DFT results

Within DFT (r2SCAN), Ba2Mg3F10 (C2/m, No. 12) (300 K) is found to have a lattice thermal conductivity of 1.7 W/(m K), an isotopically pure lattice thermal conductivity of 1.7 W/(m K), a lattice thermal conductivity in 100 nm grains of 1.5 W/(m K), a lattice thermal diffusivity of 0.62 mm²/s, an isochoric heat capacity of 2.67 MJ/(m³ K) and a heat capacity weighted anharmonic linewidth percent of frequency of 4.2.

The (1 0 1) facet of nitrogen dioxide (Pnma, No. 62) was studied in r²SCAN+rVV10 (remark: perhaps lowered by a distortion), where its surface energy equals 0.15 J/m².